DFT results

r²SCAN+rVV10 gives BaAg$_2$Se$_2$ (No. 62) a total spin moment of 0.00 μB/formula unit.
r²SCAN gives Li2BeH4 (Fd-3m) a total magnetization of 0.00 μB per formula unit.
r²SCAN gives LaRuSi (No. 129) a total magnetization of 0.00 μB per formula unit.
HSE gives SrTi$_3$O$_7$ (No. 11) a total magnetic moment per formula unit of 0.00 μB.
LDA+U gives PuCl3 (P63/mmc) (remark: another spin order may be lower) a net magnetisation per formula unit of 5.0 μ_B.
r²SCAN gives FePd$_8$ (No. 139) a magnetic moment of 6.3 μB/formula unit.
HSE06+D3 gives bismuth telluroiodide (No. 156) a net moment of 0.00 μB/formula unit.
GGA-PBEsol predicts that FeIrO$_4$ (No. 109) has a total spin moment of 0.00 μB per formula unit.